Within r2SCAN+U, rhombohedral NpLa₃Rb₃O₈ [No. 166] is found to have a unit cell volume (hexagonal axes, 45 atoms) of 932.0 Å³.
Within r2SCAN+rVV10, orthorhombic perovskite barium hafnium sulfide is found to have a unit cell volume (Z = 4) of 487.2 Å³ and a volume per atom of 24.36 Å³.
Within vdW-DF-cx, NiGe2 [Cmce] is found to have a unit cell volume of 361.5 Å³ and a number of formula units Z of 8.
rhombohedral NdRbTe₂ [No. 166] was studied in PBEsol, where its unit cell volume (hexagonal axes, 12 atoms) equals 455.8 Å³.
orthorhombic Sn₂ZnO₅ [No. 63] was studied in r2SCAN, where its unit cell volume (Z = 4) equals 417.9 Å³ and its volume per atom equals 13.06 Å³.
Within PET-OMat-S (machine-learned potential), SrAu4P2 [R-3m] is found to have a unit cell volume (hexagonal axes, Z = 3) of 426.1 Å³.
Within vdW-DF2, rhombohedral CB₄Cl₆O [No. 160] is found to have a unit cell volume (hexagonal axes) of 783.7 Å³ and a number of formula units Z of 3.
chalcopyrite silver indium sulfide was studied in PET-OMAD-S (machine-learned potential), where its unit cell volume equals 382.3 Å³ and its number of formula units Z equals 4.